Calculated properties

We ran r²SCAN+U+rVV10 on V(SO4)2 (C2/m) (absolute temperature 300 K) and found that its median vg of heat-carrying phonons is 3.0 km s⁻¹.

We ran r²SCAN+U+rVV10 on O1-NiO2 (P-3m1) (absolute temperature 300 K) and found that its median vg (heat carriers, highest-κ direction) is 4.6 km s⁻¹ and its median phonon lifetime (heat-carrying modes, κ_max direction) is 27 ps.

When SrCu(SO4)2 (P-1) (absolute temperature 300 K) is calculated with r2SCAN, the median vg (heat carriers, highest-κ direction) is 2.1 km s⁻¹ and the median phonon lifetime (heat-carrying modes, κ_max direction) is 2.0 ps.

We ran r²SCAN+rVV10 on ordered PtSe1.5S0.5 (P-3m1) (absolute temperature 600 K) and found that its median vg (heat carriers, highest-κ direction) is 2.1 km s⁻¹ and its median phonon lifetime (heat-carrying modes, κ_max direction) is 19 ps.